Simulation summary

With r2SCAN + spin-orbit coupling, we obtain for Pt2SeS3 (C2/m) (remark: The undoped crystal's own electrons and holes change the coefficient by 10 μV/K or more up to 10¹⁹ per cm³ at 900 K, and the second set's often at heavier doping and lower temperature too. Those values, of which some even have their sign reversed, hang on the gap, and on giving electrons and holes the same relaxation time. r2SCAN usually makes a gap too narrow. HSE06 gives these bands a gap of 1.45 eV) an intrinsic thermopower along the most conductive direction at 600 K of -478 uV/K, an intrinsic thermopower along the most conductive direction at 900 K of -308 uV/K, a S (undoped, second-best conducting axis, 600 K) of -367 uV/K, a S (undoped, second-best conducting axis, 900 K) of -293 uV/K, an undoped Seebeck coefficient along the third-best conducting direction at 600 K of -453 uV/K and an undoped Seebeck coefficient along the third-best conducting direction at 900 K of -380 uV/K. Calculations on ThFe4Ni8 (I4/mmm) (double counting: fixed, kelvin: 600) with r2SCAN+DMFT at 600 K with a fixed double counting yield a spectral weight on magnetic ions normalised to the total at the poorer edge of the DMFT energy gap, assigned 0 if there is no gap or a broad band sets it of 0.00 %. With r2SCAN, we obtain for norsethite BaMgC$_{2}$O$_{6}$ (R$\bar{3}$c) an electron Fröhlich coupling constant of 5.50, an e⁻ polaron binding energy of 248 meV, a hole Fröhlich coupling constant of 9.49 and an averaged LO-phonon energy E$_{LO}$ of 41 meV. With LDA (VWN), we obtain for Zr$_{2}$Ca$_{2}$N$_{5}$ (P4/mmm) a DOS near E$_{F}$ (about ±0.2 eV) of 0.523 states/eV per atom. Calculations on Au$_{3}$Sr$_{2}$Ge (Pmm2) with r2SCAN yield an avg. Bader charge (Sr) of 1.45 e, an avg. Bader charge (Au) of -0.86 e and an avg. Bader charge (Ge) of -0.32 e. With r2SCAN, we obtain for Pt$_{3}$BiO$_{8}$ (P6$_{3}$mc) (T = 600 K) a median group velocity of heat-carrying phonons along the direction of lowest thermal conductivity of 1.1 km/s and a median relaxation time of heat-carrying phonons along the lowest-κ direction of 25 ps. With PBEsol, we obtain for Hf$_{2}$Y$_{2}$O$_{7}$ (C2/m) a calculated E$_{g}$ (direct) of 4.486 eV. Calculations on RuTaSrAs$_{2}$ (I$\bar{4}$m2) with r2SCAN yield an electronic DOS at the Fermi energy of 0.52 per eV per atom. Calculations on Cu(111)/N-terminated TaN(11$\bar{2}$1) (ε-TaN type) with r2SCAN+rVV10 yield a work of separation of 2.41 J/m², a work of adhesion (limited to the metal's work of cohesion) of 2.41 J/m², a wetting angle θ of 72.6 deg and an interfacial separation of 1.23 Å. Calculations on SrCu2O3 (Cmmm) with r2SCAN shifted to the HSE06 gap yield a n (E ∥ a, λ = 589 nm) of 3.11, a n$_{b}$(589 nm) of 2.39 and a n$_{c}$(589 nm) of 1.85. Calculations on Se substituting for Ge or Si at the Si$_{0.5}$Ge$_{0.5}$/Si(001) heterointerface (0.84 × 10¹⁴ atoms per square centimeter) with r2SCAN (remark: the alloy is an ordered stand-in) yield an E$_{seg}$ (from bulk Si) of 0.00 eV and an interface segregation energy with respect to a bulk-like site in Si$_{0.5}$Ge$_{0.5}$ of -0.05 eV. With r2SCAN shifted to the HSE06 gap, we obtain for CsPb2NpO6 (R3) a long-wavelength refractive index of 2.13, an electronic dielectric constant of 4.54, a refractive index at 589 nm of 2.26, a long-wavelength refractive-index anisotropy of 0.113, an optical anisotropy Δn (589 nm) of 0.121 and a photon energy at which the direct absorption coefficient reaches 1 μm⁻¹ of 2.38 eV. Calculations on AgCuIn2S4 (I-42m) (+1.12% shear strain between [001] and [110]) with PET-MAD-S 1.6 (machine-learned potential) yield a total energy per atom referenced to zero strain of 0.212 meV/atom and a shear stress of 0.275 GPa. Calculations on C on O's site in Sn3O4 (P42/mbc) (site 8h at 0.1 0.62 0) with DD-RSH-CAM (remark: further charges may be stable) yield a transition level ε(0/-) measured from the VBM of 1.21 eV, a transition level ε(0/-) measured down from the CBM of 1.69 eV, a transition level ε(-/2-) measured from the VBM of 1.57 eV and a transition level ε(-/2-) measured down from the CBM of 1.33 eV. With mBJ, we obtain for V$_{2}$Ag$_{3}$LiK$_{2}$O$_{8}$ (P$\bar{4}$) (+1% equibiaxial strain in (001)) a calculated bandgap energy of 2.26 eV. With r2SCAN, we obtain for YPt4In (F-43m) a calculated bandgap energy of 0.00 eV. Calculations on Zn$_{2}$Cs$_{2}$S$_{3}$ (C2/m) with r2SCAN+rVV10 yield a conduction-band effective mass at 10° from the a axis of 0.25 m₀, an electron effective mass along b of 0.27 m₀ and an electron effective mass at 10° from the normal to the ab plane of 0.50 m₀. With r2SCAN+rVV10, we obtain for I4/mmm In(101) on Pmn21 AgCu2PS4(010) (remark: this method failed a lab check: work of separation) a work of separation of 0.446 J/m². With r2SCAN+rVV10, we obtain for Si$_{3}$O$_{2}$Cl$_{8}$ (Pnma) a mean atomic volume of 25.0 Å3/atom. Calculations on Zn$_{4}$PtNiLa$_{2}$ (Amm2) with r2SCAN yield a bulk modulus K of 79 GPa. Calculations on In4Te3 (R-3m) with optB86b-vdW yield a DOS near E$_{F}$ (about ±0.2 eV) of 0.498 states/eV per atom. With r2SCAN+rVV10 with HSE06 band edges, we obtain for the Rb$_{2}$HgO$_{2}$(001) (I4/mmm)/Ge(110) (Fd$\bar{3}$m) interface, fit 3 an E$_{v}$(Rb$_{2}$HgO$_{2}$) - E$_{v}$(Ge) of -0.830 eV and an E$_{c}$(Rb$_{2}$HgO$_{2}$) - E$_{c}$(Ge) of 1.89 eV. Calculations on Rh4Cu5 (I4/mmm) with r2SCAN yield a σ$_{abs}$/V for a small spherical nanoparticle in water at λ = 400–700 nm of 13 μm²/μm³ and a σ$_{abs}$/V for a small spherical nanoparticle in water at λ = 700–1350 nm of 3.0 μm²/μm³. Calculations on SbP$_{2}$O$_{7}$ (Pna2$_{1}$) with r2SCAN yield a m*$_{DOS}$ (electrons) of 1.5 m₀, a conduction-band effective DOS at 300 K of 4.7e+19 cm^-3, an energy of the next conduction band above the lowest one of 0.01 eV, a hole mass of 11 m₀, a hole DOS effective mass of 9.7 m₀ and a N$_{v}$ at 300 K of 7.6e+20 cm^-3. Calculations on cuspidine (Ca$_{4}$Si$_{2}$O$_{7}$F$_{2}$) with r2SCAN yield a highest lattice vibrational frequency of 1075 1/cm, a highest LO phonon frequency at Γ of 1075 1/cm, a mean phonon frequency of 392 1/cm, a Debye temp. (from avg. phonon frequency) of 753 K, a largest phonon DOS gap of 189 1/cm and a vibrational zero-point energy of 73.0 meV/atom. With r2SCAN+rVV10+SOC, we obtain for pyrochlore Ti$_{2}$Lu$_{2}$O$_{7}$ (+1% uniaxial deformation along [001]) a total energy per atom referenced to zero strain of 1.119 meV/atom and a uniaxial stress (tension positive) of 3.188 GPa. With r2SCAN, we obtain for PaBC (Cmcm) a bulk modulus K of 218 GPa. Calculations on GaSc$_{2}$N$_{3}$ (I4/mmm) (-1% equibiaxial strain in (001)) with GLLB-SC yield a calculated bandgap energy of 1.90 eV. With r2SCAN, we obtain for Ta$_{6}$C$_{2}$N (Pbcn) an elastic shear modulus of 158 GPa and a Young's modulus (Y) of 401 GPa. With r2SCAN, we obtain for CsCaN$_{3}$O$_{6}$ (R3) a distance to the convex hull of 108 meV/atom, a cohesive energy (E$_{coh}$) of 4.21 eV per atom and a ρ of 3.06 g/cc. With r2SCAN with HSE06 band edges, we obtain for Te$_{S}$ in Ga$_{2}$Ag$_{2}$TeS$_{3}$ (C2) (Wyckoff 4c, x = 0.25, y = 0.71, z = 0.7, in the chemical potential limit that most favors the defect) a defect formation energy at the valence band maximum (q = 0) of 0.18 eV. Calculations on YGa (Cmcm) with HSE06 yield a lowest zone-center optical phonon frequency (negative if imaginary) of 96.77 1/cm.